DFT results

Compound & Symmetry & System & Theory & Result \\
\hline
CsMgSc$_{23}$Hf$_{6}$Se$_{32}$S$_{16}$ & P2/m & - & r²SCAN+rVV10 & formation energy per atom -1.91 eV per atom \\
C24H42As2Br2Pd & P-1 & - & r²SCAN+rVV10 & C$_{45}$ 0.6 GPa; C$_{46}$ 0.8 GPa; C$_{56}$ -0.7 GPa \\
MnP$_{2}$O$_{7}$ & P2$_{1}$/c & - & r²SCAN+U & effective mass of holes at 3° to the a-axis 6.4 m_0; effective hole mass parallel to b 28 m_0; effective mass of holes at 3° to the ab-plane normal 50 m_0 \\
LiSr$_{3}$MoO$_{6}$ & C2/c & - & HSE06 hybrid DFT & computed direct gap E$_{g}$^dir 1.54 eV \\
SrZrO3 & Pnma & electrons & HSE06+SOC & (S²σ/τ)_max at T = 300 K 13 ×10¹⁰ W/(m K² s); (S²σ/τ)_max at T = 600 K 43 ×10¹⁰ W/(m K² s); (S²σ/τ)_max at T = 900 K 76 ×10¹⁰ W/(m K² s) \\
Sn$_{2}$Si$_{3}$C$_{4}$Ge & P3m1 & +1% uniaxial strain along [11-20] & PET-MAD-S 1.6 (machine-learned potential) & lowest zone-center optical phonon frequency (negative if imaginary) 76.59 1/cm \\
Ba(NO$_{3}$)Cl & Pnma & substitutional lanthanum on the barium site & r²SCAN with HSE06 band edges & ZPL energy for hole capture by the 0 charge state 3.75 eV; relaxation energy for hole capture in charge state 0 2.04 eV; mean phonon energy E$_{ph}$ for capture of a hole by the 0 charge state 76 meV; emission peak energy for radiative hole capture in charge state 0 1.71 eV; FWHM at 300 K of the luminescence from hole capture by a centre of charge 0 0.98 eV \\
GdNi$_{3}$ & R-3m & - & r2SCAN meta-GGA & average net Bader charge per Gd atom 1.38 e; average net Bader charge per Ni atom -0.46 e \\
W2Ta3 & C2/m & on the lattice of Nb2Ta3 & DFT (PBEsol) & lowest zone-center optical phonon frequency (negative if imaginary) 99.70 1/cm \\
spinel ZnIn2O4 & Fd-3m & - & r2SCAN meta-GGA & ρ 6.71 g/cm3; formation energy ΔE$_{cp}$ relative to the most competing phases 33 meV/atom; cohesive energy per atom 4.28 eV per atom \\
HfVSe$_{4}$ & C2/m & - & r²SCAN+rVV10 & C$_{44}$ 34.3 GPa; C$_{55}$ 24.2 GPa; C$_{66}$ 13.9 GPa; C$_{15}$ -10.2 GPa; C$_{25}$ -1.8 GPa; C$_{35}$ -22.9 GPa \\
Zr$_{5}$Ti$_{7}$O$_{24}$ & Pc & - & r2SCAN meta-GGA & upper limit of the energy barrier to polarisation reversal 122 meV/atom; upper bound on the polar well depth 122 meV/atom; upper limit of the intrinsic coercive field 63.5 MV/cm; excess energy of the non-polar reference phase over the polar crystal 122 meV/atom \\
Zr$_{2}$As & P4/nmm & - & r2SCAN meta-GGA & formation energy per atom -1.00 eV per atom \\
PtIn$_{8}$O$_{8}$ & Fm-3m & - & r2SCAN meta-GGA & electron Fröhlich coupling constant 0.424; binding energy of the electron polaron 24 meV; m*$_{pol}$ (electron) 0.14 m_0; Frohlich coupling strength for holes 2.95; hole-polaron binding energy E$_{b}$ 175 meV; hole-polaron mass m$_{pol}$ 12 m_0 \\
Ba$_{3}$LaZn$_{4}$ & P4/mmm & - & r2SCAN meta-GGA & average net Bader charge per Ba atom 1.04 e; average net Bader charge per La atom 1.14 e; average net Bader charge per Zn atom -1.06 e \\
Ag$_{3}$P$_{11}$ & Cm & holes & HSE06+SOC & S at carrier concentration 1e+18 cm⁻³ and T = 900 K 538 uV/K; S at carrier concentration 1e+19 cm⁻³ and T = 900 K 343 uV/K; S at carrier concentration 1e+20 cm⁻³ and T = 900 K 168 uV/K; S at carrier concentration 1e+21 cm⁻³ and T = 900 K 72 uV/K \\